r2SCAN+U run on Rb2MnPdCl6 (P4/mmm) finished: cell volume = 252.7 Å³, number of formula units Z = 1, volume per atom = 25.27 Å³
SOGGA run on SrAgGa3 (Fmm2) finished: cell volume (20 atoms) = 411.8 Å³
DFT-PBEsol run on BaAgAs (P63/mmc) finished: cell volume = 160.2 Å³, number of atoms in the cell = 6
DFT-r2SCAN run on Y2Ni3PdAs4 (P-4m2) finished: cell volume = 165.6 Å³, number of formula units Z = 1
WC run on MgHg4Se4Te (I-4m2) finished: cell volume (20 atoms) = 605.1 Å³
MACE-MPA-0 (machine-learned potential) run on Pt3Au (Pm-3m) finished: cell volume (Z = 1) = 64.48 Å³, volume per atom = 16.12 Å³
DFT (LDA) run on HfSc3 (P-6m2) finished: cell volume = 87.31 Å³, number of formula units Z = 1
DFT-PBE run on silver finished: cell volume = 71.32 Å³, number of atoms in the cell = 4, volume per atom = 17.83 Å³
SevenNet-l3i5 (machine-learned potential) run on HfZr3Se8 (Pmmm) finished: cell volume (12 atoms) = 283.0 Å³, volume per atom = 23.58 Å³
LAK run on NiPt3Si8 (Pm-3m) finished: cell volume (12 atoms) = 184.8 Å³
DFT-r2SCAN run on Mg5CrS6 (C2/m) finished: cell volume (Z = 2) = 419.8 Å³
EAM (force field) run on Co9PtNi2 (P4/mmm) finished: cell volume (12 atoms) = 136.0 Å³
r2SCAN+U run on Mn4O5(OH)3 (P1) finished: cell volume (15 atoms) = 127.9 Å³, volume per atom = 8.530 Å³
DFT-PBE run on InAlGa2N3P (Pm) finished: cell volume = 117.0 Å³, number of formula units Z = 1, volume per atom = 14.62 Å³
DFT-PBEsol run on Y2CoMnCSi2 (Cm) finished: cell volume = 210.9 Å³, number of atoms in the cell = 14, volume per atom = 15.06 Å³
r2SCAN+rVV10 run on Tl2Sn3Cl8 (C2/m) finished: cell volume = 816.4 Å³, number of atoms in the cell = 26
DFT (LDA) run on CoSnSi (F-43m) finished: cell volume = 185.0 Å³, number of atoms in the cell = 12
SevenNet-l3i5 (machine-learned potential) run on TaW3Ni2 (Fmm2) finished: cell volume = 349.5 Å³, number of atoms in the cell = 24, volume per atom = 14.56 Å³
PET-MAD-S 1.6 (machine-learned potential) run on NbSn (I4/mmm) finished: cell volume (Z = 4) = 181.7 Å³
DFT-PBEsol run on Mg3Sb2 (P-3m1) finished: cell volume (Z = 1) = 129.1 Å³
DFT (LDA) run on PtNiS2 (R3m) finished: cell volume (hexagonal axes, 12 atoms) = 184.7 Å³, volume per atom = 15.40 Å³
r2SCAN+D3(BJ) run on NbV3O10 (Pm) finished: cell volume (Z = 1) = 176.7 Å³, volume per atom = 12.62 Å³
r2SCAN+rVV10 run on Cs2AsCl5 (I4mm) finished: cell volume (Z = 2) = 531.8 Å³
PET-OMAD-S (machine-learned potential) run on titanium carbide (P63mc) finished: cell volume = 93.26 Å³, number of formula units Z = 4
SevenNet-l3i5 (machine-learned potential) run on SnPb3GeSi (Cm) finished: cell volume (Z = 2) = 418.3 Å³, volume per atom = 34.85 Å³
DFT-r2SCAN run on YSc2Au3 (P4/mmm) finished: cell volume = 123.1 Å³, number of atoms in the cell = 6, volume per atom = 20.52 Å³
r2SCAN+rVV10 run on HfFeGe (P4/nmm) finished: cell volume (Z = 2) = 92.91 Å³
DFT-HSE06 run on InGa7O12 (P-1) finished: cell volume = 438.0 Å³, number of atoms in the cell = 40
DFT-r2SCAN run on La2AgO4 (I4/mmm) finished: cell volume (14 atoms) = 214.1 Å³, volume per atom = 15.29 Å³
DFT-r2SCAN run on Sc2MoAl3 (R-3m) finished: cell volume (hexagonal axes) = 324.7 Å³, number of formula units Z = 3
TPSS run on rubidium hydroxide (Cmcm) (remark: doubtful: it relaxed to a cell whose proportions differ from the given one's by over 8%) finished: cell volume = 229.1 Å³, number of atoms in the cell = 12
DFT-PBEsol run on Cu3NiS4 (I-42m) finished: cell volume = 263.5 Å³, number of formula units Z = 2, volume per atom = 16.47 Å³